First-principles data

compound  space group  functional  result
K2Fe(SO4)F3  Pbcn  r2SCAN+U  unit cell volume (44 atoms) 660.4 Å³
ZrSnSe4  P-3m1  r2SCAN+D3(BJ)  unit cell volume (Z = 1) 155.5 Å³
Ti-Mo-Ru compound TiMo2Ru3  P-6m2  r²SCAN  cell volume 87.88 Å³; number of atoms in the cell 6
SnGeTeSe  R3m  r2SCAN+rVV10  conventional cell volume (hexagonal axes) 660.2 Å³; number of formula units Z 6
Hf-Nb-Fe compound HfNb3Fe8  P3m1  r²SCAN  volume of the unit cell 167.0 Å³; number of formula units Z 1
bismuth vanadium nitride Bi3V3N8  Pm  GGA-PBE  conventional cell volume 244.6 Å³; number of formula units Z 1; volume per atom 17.47 Å³
Ba3SrSi8  R32  r2SCAN+rVV10  conventional cell volume (hexagonal axes, 36 atoms) 888.7 Å³
silver aluminum indium telluride Ag2AlInTe4  I-4  r²SCAN  conventional cell volume 517.4 Å³; number of formula units Z 2
Zr-Bi compound ZrBi  P63/mmc  GGA-PBE  cell volume (4 atoms) 110.5 Å³; volume per atom 27.62 Å³
Ba2Sr2LiZn  Amm2  GGA-PBEsol  volume of the unit cell (Z = 2) 491.4 Å³
PbSiGe2  Pmm2  rev-vdW-DF2  conventional cell volume (Z = 1) 108.8 Å³
Tm4AsS3  Cmmm  r2SCAN+rVV10  volume of the conventional unit cell (Z = 2) 328.2 Å³; volume per atom 20.51 Å³
LiVO3  C2/c  GGA-PBEsol  cell volume V 613.7 Å³; number of formula units Z 8; volume per atom 15.34 Å³
Ge3SeS2  P3m1  rev-vdW-DF2  cell volume (Z = 1) 128.2 Å³
LaRuAs2  R-3m  GGA-PBEsol  volume of the conventional unit cell (hexagonal axes, Z = 3) 235.0 Å³
Ta-Rh compound TaRh  Cmcm  r²SCAN  conventional cell volume (8 atoms) 128.2 Å³
dolomite-type BaSn(BO3)2  -  r2SCANh  volume of the conventional unit cell (hexagonal axes) 384.9 Å³; number of formula units Z 3
cadmium mercury selenide CdHgSe2  Pmn21  GGA-PBE  conventional cell volume 241.8 Å³; number of atoms in the cell 8; volume per atom 30.22 Å³
Mg-Ru-Sn compound MgRuSn4  I4/mcm  r²SCAN  unit cell volume (24 atoms) 519.4 Å³
Y2Mn2Ge2C  C2/m  r²SCAN  volume of the conventional unit cell 241.6 Å³; number of formula units Z 2
Mo-Ir compound MoIr2  Cmcm  r²SCAN  cell volume V (Z = 16) 695.5 Å³
alpha-lithium aluminium oxide  -  HSE  cell volume (hexagonal axes, 12 atoms) 95.64 Å³
LaSO  Cmce  GGA-PBEsol  cell volume V 452.3 Å³; number of formula units Z 8
TiTaWMo  Cmm2  LDA  unit cell volume (8 atoms) 125.4 Å³